Simulation summary

When Ga27As26N in P1 is calculated with r2SCAN meta-GGA, the E_hull is 28 meV per atom, the cohesive energy is 3.32 eV/atom and the density ρ is 5.33 g/cm^3.
We ran r2SCAN meta-GGA on TiNi3Al2 in P4/mmm and found that its DOS at the Fermi level is 0.62 per eV per atom.
We ran r2SCAN meta-GGA on Ta3MoGa2C2 in P3m1 and found that its mean net atomic charge of Ta from Bader analysis is 1.35 e, its mean net atomic charge of Mo from Bader analysis is 0.88 e, its mean net atomic charge of Ga from Bader analysis is -0.58 e and its mean net atomic charge of C from Bader analysis is -1.88 e.
We ran r²SCAN+U on a (001) slab of Fe2O2(TeO3) in P21/c (top layer O, then O and Fe) and found that its energy of occupied surface states above the valence band maximum is 0.21 eV and its direction-averaged surface stress (tensile positive) is 0.0 N/m.
We ran r²SCAN+rVV10 on P63/mmc Ti(10-11) on Fm-3m BaO(100) and found that its d_min (film–substrate) is 1.89 Å and its dipole-induced potential shift at the interface is 3.15 eV.
We ran r2SCAN meta-GGA on Mn4InGaC2 in P-6m2 and found that its shortest Mn–C bond length is 1.98 Å, its shortest Mn–Ga bond length is 2.66 Å and its shortest Mn–In bond length is 2.86 Å.
We ran HSE06 hybrid DFT on H_i-V_O in argutite (germanium dioxide) and found that its association energy (Fermi level at the valence band maximum, positive = bound) is -0.50 eV.
We ran r2SCAN meta-GGA on SrAg5 in P6/mmm and found that its vibrational contribution to the free energy at 50 K is 17 meV per atom, its vibrational contribution to the free energy at 100 K is 9 meV per atom, its vibrational contribution to the free energy at 200 K is -21 meV per atom, its vibrational contribution to the free energy at 298 K is -64 meV per atom, its vibrational contribution to the free energy at 600 K is -238 meV per atom and its vibrational contribution to the free energy at 1000 K is -529 meV per atom.
We ran HSE06 hybrid DFT on Zr in place of Co at the interface of CoSi2(001) on Si(001), with half a plane of Co (1.69×10¹⁴ per cm²) (remark: another sort of site lies lower; the contact is strongly strained; a lone dopant may differ; an idealized interface; the same calculation in r2SCAN failed its lab check) and found that its relative total energy with the impurity replacing an interfacial Co atom, main interface site as zero is 0.00 eV, its interstitial site energy at the interface, referenced to the main interface site is -0.68 eV and its energy for Co-site substitution in the CoSi2 interior with respect to the main interfacial site is 2.05 eV.
When C6H4Cl8N2P4 in P21/c is calculated with r²SCAN+rVV10, the electron effective mass along [010] is 1.4 m₀, the me* at 3° from a is 1.4 m₀ and the effective mass of electrons at an angle of 3° to the normal of the ab plane is 3.8 m₀.
When NiMn3(PO4)4 in Pm is calculated with r²SCAN+U, the m(Ni) is 1.64 Bohr magnetons.
We ran r²SCAN+rVV10 on Fm-3m KBr(110) on Pmn21 AgCd2GaS4(100) and found that its ideal work of separation is 0.338 J m⁻², its d_min (film–substrate) is 2.82 Å and its dipole-induced potential shift at the interface is -1.55 eV.